Ba2PbWO6 [Fm-3m] was studied in DFT (r2SCAN), where its unit cell volume (Z = 4) equals 655.2 Å³.
Within DFT (r2SCAN), Nb3Ru4Sn [Pmma] is found to have a unit cell volume (16 atoms) of 254.9 Å³.
GeSb4Se7 [P-3m1] was studied in DFT-LDA, where its conventional cell volume (Z = 1) equals 294.2 Å³.
Within DFT (PBEsol), CdBi2S4 [C2/m] is found to have a volume of the conventional unit cell of 668.7 Å³ and a number of atoms in the cell of 28.